First-principles data

Q: What does r2SCAN+rVV10 give for the interface between Ni(111) and bixbyite-structured In₂O₃(110)?
A: The interface distance d_int is 1.49 angstrom.

Q: What does r2SCAN+rVV10 give for the interface between Al₃Sc(111) and ThO₂(111)?
A: The interface distance d_int is 2.11 angstrom.

Task: estimate the r2SCAN+rVV10 result for the interface between Ag(001) and rock salt-structured TaN(001).
Answer: interface distance d_int 2.44 angstrom

Q: What does r2SCAN+rVV10 give for the interface between Au(111) and LaInO₃(100)?
A: The interface distance d_int is 2.15 angstrom.

Q: What does r2SCAN+rVV10 give for the interface between Pd(001) and MoSi₂(110)?
A: The interface distance d_int is 2.08 angstrom.

Task: estimate the r2SCAN+rVV10 result for the interface between Rh(111) and Y₂Si₂O₇(110).
Answer: interface distance d_int 2.16 angstrom

Task: estimate the r2SCAN+rVV10 result for the interface between TiAl(101) and ZrC(001).
Answer: interface distance d_int 1.55 angstrom

Q: What does r2SCAN+rVV10 give for the interface between Cd(0001) and α-silicon nitride-structured Si₃N₄(0001)?
A: The interface distance d_int is 2.92 angstrom.

Q: What does r2SCAN+rVV10 give for the interface between Pt(111) and Hf-ended SrHfO₃(101)?
A: The interface distance d_int is 2.14 angstrom.

Q: What does r2SCAN+rVV10 give for Ir(001) on MgGa2O4(001) (spinel structure)?
A: The interface distance d_int is 2.15 angstrom.

Q: What does r2SCAN+rVV10 give for the interface between Cu(001) and ZnO(112̄0)?
A: The interface distance d_int is 1.91 angstrom.

Q: What does r2SCAN+rVV10 give for the interface between Ta(110) and tetragonal zirconia-structured ZrO₂(001)?
A: The interface distance d_int is 1.35 angstrom.